Calculated properties

Crystal & Space group & Method & Result \\
\hline
In2Al3P4Sb & Cm & PET-OMat-S (machine-learned potential) & conventional cell volume 489.6 Å³; number of formula units Z 2 \\
Lu4N2O3 & C2/m & r2SCAN meta-GGA & conventional cell volume (Z = 2) 260.8 Å³ \\
tetragonal scandium gallium arsenide (Sc$_5$GaAs$_6$) & P4/mmm, No. 123 & DFT (PBEsol) & conventional cell volume (Z = 1) 238.9 Å³; volume per atom 19.91 Å³ \\
tetragonal zirconium chromium nitride (ZrCrN$_2$) & P4/mmm, No. 123 & DFT (PBE) & conventional cell volume (Z = 1) 43.61 Å³ \\
Mg4ZnSe5 & R-3m & r2SCAN meta-GGA & conventional cell volume (hexagonal axes, 30 atoms) 604.5 Å³ \\
AgAuGa2Se4 & Aem2 & r2SCAN meta-GGA & conventional cell volume 799.4 Å³; number of formula units Z 4 \\
CaWO4 & I41/a & r2SCAN meta-GGA & conventional cell volume (24 atoms) 311.8 Å³; volume per atom 12.99 Å³ \\
rhombohedral W-Cu compound WCu & R$\bar{3}$m, No. 166 & EAM (force field) & conventional cell volume (hexagonal axes) 90.88 Å³; number of atoms in the cell 6 \\